{"compound": "glassy Se68Sb32", "method": "r2SCAN+rVV10", "bond length averaged over all bonds [angstrom]": 2.606, "ΔE_form [eV per atom]": -0.122}